{"compound": "Ag2NaKSe2", "space_group": "P-3m1", "method": "PET-MAD-S 1.6 (machine-learned potential)", "shear modulus (Hill average) [GPa]": 15.57, "Young's modulus (Hill average) [GPa]": 40.29, "elastic constant C11 [GPa]": 82.48, "elastic constant C12 [GPa]": 41.57, "elastic constant C13 [GPa]": 16.37, "elastic constant C33 [GPa]": 30.32}
{"compound": "Ni3TiSb2P6O24", "space_group": "R3", "method": "r²SCAN+U", "field gradient Vzz (Ti) [×10²¹ V/m²]": 1.04, "field gradient's asymmetry (Ti)": 0.00, "quadrupole coupling size (Ti) [MHz]": 6.21, "highest NQR line (Ti) [MHz]": 1.33}
{"compound": "zinc(0001) [P63/mmc] on top of Ca2ZnN2(001) [I4/mmm]", "method": "r²SCAN+rVV10", "remark": "this method failed a lab check: work of separation", "work of separation [J/m²]": 1.00}
{"compound": "Sn9TiO20", "space_group": "C2/m", "system": "point defect Nb_Ti", "method": "r²SCAN with HSE06 band edges", "remark": "further charges may be stable; Its formation energy is below zero at every Fermi level, so either the crystal takes up this defect in bulk, or a competing phase that would limit it isn't listed", "transition level above valence band (+1/0) [eV]": 2.64}
{"compound": "Pt3Si2", "space_group": "R-3m", "method": "r²SCAN", "volume [Å³/atom]": 16.2}
{"compound": "Sc3Pt2AuIn3", "space_group": "P-62m", "method": "r²SCAN", "absorption of a small sphere in water (400 to 700 nm) [μm²/μm³]": 15, "absorption of a small sphere in water (700 to 1350 nm) [μm²/μm³]": 3.9}
{"compound": "Sc5Ru4Cd", "space_group": "P4/mmm", "method": "r²SCAN", "colour CIELAB (L*)": 72, "colour CIELAB (a*)": -3, "colour CIELAB (b*)": 3, "colour CIELAB (C*)": 5}
{"compound": "Be4B6O12S", "space_group": "I-43m", "method": "r²SCAN", "mean electron mass [m_e]": 1.50}